Within r2SCAN, CaSc2GaO (P4/mmm) is found to have a g(E$_{F}$) of 0.45 per eV per atom.
Within r2SCAN, tetragonal AgFeY$_{2}$C (P4/mmm) is found to have a g(E$_{F}$) of 0.39 per eV per atom.
orthorhombic AlZn$_{2}$AuBa (Imm2) was studied in r2SCAN, where its g(E$_{F}$) equals 0.53 per eV per atom.
Within r2SCAN, orthorhombic Al$_{2}$TaTi$_{5}$ (Pbam) is found to have a g(E$_{F}$) of 0.76 per eV per atom.
Within r2SCAN, orthorhombic FeWB$_{3}$ (Cmcm) is found to have a g(E$_{F}$) of 0.34 per eV per atom.
Within r2SCAN, Pt2RhGe (Fmmm) is found to have a g(E$_{F}$) of 0.86 per eV per atom.
Within r2SCAN, tetragonal SnNbHf (I4mm) is found to have a g(E$_{F}$) of 0.51 per eV per atom.
Within r2SCAN, orthorhombic Co$_{2}$FeMnP$_{2}$ (Pmc2$_{1}$) is found to have a g(E$_{F}$) of 0.19 per eV per atom.
monoclinic Ag$_{3}$Pt$_{2}$Mg$_{4}$ (C2/m) was studied in r2SCAN, where its g(E$_{F}$) equals 0.31 per eV per atom.
monoclinic Mn$_{3}$O$_{10}$Se$_{3}$ (C2/m) was studied in r2SCAN+U, where its g(E$_{F}$) equals 0.050 per eV per atom.
Within r2SCAN, tetragonal BiAu$_{2}$Pd (P4/mmm) is found to have a g(E$_{F}$) of 0.36 per eV per atom.
monoclinic GaRh$_{2}$As (P2$_{1}$/c) was studied in r2SCAN, where its g(E$_{F}$) equals 0.41 per eV per atom.